DFT results

tetragonal CaSi3 (I4/mmm) / DFT-r2SCAN / critical temperature for superconductivity with Coulomb parameter μ* = 0.10 3.4 K / critical temperature for superconductivity with Coulomb parameter μ* = 0.16 1.1 K
tetragonal BaIrGe3 (I4mm) / PBEsol with spin–orbit coupling / critical temperature for superconductivity with Coulomb parameter μ* = 0.10 0.29 K / critical temperature for superconductivity with Coulomb parameter μ* = 0.16 0.00 K
Nb4AuIn (Cmmm) / PBEsol with spin–orbit coupling / critical temperature for superconductivity with Coulomb parameter μ* = 0.10 1.3 K / critical temperature for superconductivity with Coulomb parameter μ* = 0.16 0.26 K
orthorhombic CaMg2Au (Cmcm) / PBEsol with spin–orbit coupling / critical temperature for superconductivity with Coulomb parameter μ* = 0.10 0.00 K / critical temperature for superconductivity with Coulomb parameter μ* = 0.16 0.00 K
orthorhombic Y3Si5 (Fdd2) / DFT-r2SCAN / critical temperature for superconductivity with Coulomb parameter μ* = 0.10 2.2 K / critical temperature for superconductivity with Coulomb parameter μ* = 0.16 0.55 K
tetragonal Ag2Au3 (I4/mmm) / PBEsol with spin–orbit coupling / critical temperature for superconductivity with Coulomb parameter μ* = 0.10 0.00 K / critical temperature for superconductivity with Coulomb parameter μ* = 0.16 0.00 K
trigonal YMgAlGe2 (P3m1) / DFT-r2SCAN / critical temperature for superconductivity with Coulomb parameter μ* = 0.10 0.00 K / critical temperature for superconductivity with Coulomb parameter μ* = 0.16 0.00 K